Computed values

compound; symmetry; method; remark; result
LuTaN2O; Ima2; MACE-MPA-0 (machine-learned potential); doubtful; "unit cell volume 247.8 Å³; number of formula units Z 4"
Li₂BeC; P6₃/mmc; r²SCAN+rVV10; -; "unit cell volume (Z = 2) 66.00 Å³; volume per atom 8.250 Å³"
Ti₂Ag₅Au; Cmmm; SevenNet-l3i5 (machine-learned potential); -; "unit cell volume (16 atoms) 281.6 Å³; volume per atom 17.60 Å³"
Lu₂TiTa₂Si₄; P2₁; r2SCAN; -; "unit cell volume 308.0 Å³; number of atoms in the cell 18; volume per atom 17.11 Å³"
MgNiPt₂; P4/mmm; r2SCAN; -; "unit cell volume 56.52 Å³; number of atoms in the cell 4"
face-centered cubic nickel; -; LDA; -; "unit cell volume 40.14 Å³; number of atoms in the cell 4"
Na₄BaBi₂; R3̄m; vdW-DF-cx; -; "unit cell volume (hexagonal axes) 694.8 Å³; number of formula units Z 3"
Li₂AuGa; F4̄3m; PET-OMAD-S (machine-learned potential); -; "unit cell volume 231.1 Å³; number of atoms in the cell 16; volume per atom 14.44 Å³"